Calculated properties

Calculations on the point defect Bi_S in CuBe2GaS4 (I-42m, #121) with the study of a defect (r2SCAN, against HSE06's band edges) yield an energy of formation of the defect with the Fermi energy at the gap centre, in the growth limit that favours it of 2.99 eV.
Calculations on the point defect Cu_i in alpha-PbO2-type GeO2 with the study of a defect (r2SCAN, against HSE06's band edges) yield an energy of formation of the defect with the Fermi energy at the gap centre, in the growth limit that favours it of 3.04 eV and a Cu_i formation energy (E_F at midgap, elemental Cu reference) of 3.04 eV.
With the study of a defect (r2SCAN, against HSE06's band edges), we obtain for the point defect Se_i in orthorhombic ZnGeN2 (Pna21, #33) an energy of formation of the defect with the Fermi energy at the gap centre, in the growth limit that favours it of 8.61 eV and an interstitial E_f at E_F = E_g/2 (elemental chemical potential) of 6.91 eV.
With the study of a defect (r2SCAN+rVV10, against HSE06's band edges), we obtain for the point defect H_i in SbSe2 (C2/m, #12) an energy of formation of the defect with the Fermi energy at the gap centre, in the growth limit that favours it of 1.05 eV.